{"formula": "La3Au3Zn", "sg": "C2/m", "xc": "r²SCAN", "minimum gold–zinc bond distance d_min [Å]": 2.57, "NN Au–Au separation [Å]": 2.93, "minimum lanthanum–gold bond distance d_min [Å]": 3.14, "minimum lanthanum–zinc bond distance d_min [Å]": 3.14}
{"formula": "AgInSiTe4", "sg": "I-4", "case": "temperature: 900, carriers: electrons, doping: 19", "xc": "r²SCAN", "AMSET n-type PF_best/PF_worst at 900 K and the optimal doping for the best axis": 1.9, "ZT at optimal n-type doping (T = 900 K, assumed κL)": 0.96, "conduction-band deformation potential [eV]": 1.1, "AMSET input high-frequency relative permittivity": 9.3, "total (electronic + ionic) dielectric constant passed to AMSET": 11.6, "effective polar-optical-phonon (POP) energy [meV]": 19}
{"formula": "GdInO3", "sg": "P6_3cm", "xc": "r2SCAN with independent particles and HSE06's gap, at 589 nm", "birefringence at 589 nm (if below the direct band gap)": 0.010, "refractive index at 589 nm (for photon energies below the direct gap)": 2.02}
{"formula": "CaRh3ZnGa", "sg": "P-6m2", "xc": "r²SCAN", "perceptual lightness L*": 84, "CIE 1976 a* coordinate": 1, "color parameter b*": 7, "chroma (C*ab)": 7}
{"formula": "ordered SrBr0.5Cl1.5", "sg": "Amm2", "xc": "r2SCAN+rVV10", "b-axis hole mass mh,b [m_e]": 2.3, "c-axis hole effective mass [m_e]": 3.0, "mh* (∥ a) [m_e]": 3.6}
{"formula": "eulytite (Bi4Si3O12)", "case": "T = 300 K", "xc": "r²SCAN", "force from third-order IFCs as % of that from second-order IFCs at classical thermal displacements": 13, "percentage share of four-phonon interactions in the scattering of heat-conducting phonons": 10, "wave-like tunneling share of κL in percent": 17}
{"formula": "FePt2Ni", "sg": "P4/mmm", "xc": "LDA", "net spin moment [Bohr magnetons per atom]": 0.94}
{"formula": "BaMn2V2O8", "sg": "R-3", "xc": "HSE06", "computed minimum direct band gap [eV]": 3.50}